Calculated properties

TmCoC2 (Amm2, #38)
functional: r²SCAN
principal component of the electric field gradient at the cobalt site: 8.30 ×10²¹ V/m²
EFG asymmetry (Co): 0.21
Co NQCC (absolute value): 84.3 MHz
highest NQR transition frequency for Co: 18.0 MHz
principal component of the electric field gradient at the carbon site: -2.63 ×10²¹ V/m²
EFG asymmetry (C): 0.93

RhTe6I3 (R-3c, #167), V_Te
functional: r2SCAN+rVV10 with HSE06 band edges
remark: further charges may be stable
transition level ε(2+/+) measured from the VBM: 0.29 eV
transition level ε(2+/+) measured down from the CBM: 1.14 eV
transition level ε(+/0) measured from the VBM: 0.65 eV
transition level ε(+/0) measured down from the CBM: 0.78 eV
transition level ε(0/2-) measured from the VBM: 1.26 eV
transition level ε(0/2-) measured down from the CBM: 0.17 eV

Be2SnSiP4 (I-4, #82)
functional: r²SCAN
unit-cell edge length a: 5.260 Å
lattice parameter c: 10.54 Å
crystal density: 3.288 g cm⁻³
average nearest-neighbour interatomic distance: 2.230 Å

Na6InSn2 (Cmcm, #63)
functional: r²SCAN
magnetic moment: 0.00 Bohr magnetons per atom

Hg2TeBr3 (P21/c)
functional: r2SCAN+rVV10
shear elastic modulus: 8.3 GPa
elastic modulus: 22.1 GPa
Poisson's coefficient ν: 0.33
crystal density: 6.92 g cm⁻³
B: 20.1 GPa
universal anisotropy: 0.72

BaPtPuO6 (P-31c, #163)
functional: r²SCAN
electron effective mass: 27.00 m0

double perovskite Ca2InNbO6, electrons
functional: HSE06 + spin-orbit coupling
thermopower at 900 K for a doping level of 1e+18 cm⁻³: -713 μV K⁻¹
thermopower at 900 K for a doping level of 1e+19 cm⁻³: -515 μV K⁻¹
thermopower at 900 K for a doping level of 1e+20 cm⁻³: -321 μV K⁻¹
thermopower at 900 K for a doping level of 1e+21 cm⁻³: -146 μV K⁻¹

C12H20N4O2 (P-1)
functional: r2SCAN+rVV10
E_f: -0.21 eV per atom

Cu3Te2S (Cmcm)
functional: Boltzmann equation in r2SCAN
remark: without scattering by electrons; metallic, and in good metals electrons carry most of the heat; the lattice part leaves out scattering by electrons, so may be too high
κph anisotropy ratio (max/min, 300 K, r2SCAN-BTE): 2.02
smallest eigenvalue of the κL tensor at 300 K (r2SCAN-BTE): 1.42 W m⁻¹ K⁻¹
isotropic average of the lattice thermal conductivity tensor at 300 K (Boltzmann transport, r2SCAN meta-GGA): 2.39 W m⁻¹ K⁻¹

C4H5N3O2 (P1), -1% uniaxial strain along [010]
functional: r2SCAN+D3(BJ)
hole conductivity effective mass (directional harmonic mean): 1.702 m0
energy difference ΔE with respect to the unstrained lattice: 0.109 meV per atom
uniaxial stress (tension positive): -0.394 GPa

SrPd3Al2 (Cmcm, #63)
functional: r²SCAN
principal component of the electric field gradient at the strontium site: -3.78 ×10²¹ V/m²
EFG asymmetry (Sr): 0.63
Sr NQCC (absolute value): 27.9 MHz
highest NQR transition frequency for Sr: 4.50 MHz
principal component of the electric field gradient at the aluminum site: -0.78 ×10²¹ V/m²
EFG asymmetry (Al): 0.74

Cr3Pt3Au2 (Cmmm, #65)
functional: PET-OMat-S (machine-learned potential)
remark: not the ground state
E_f: -0.03 eV per atom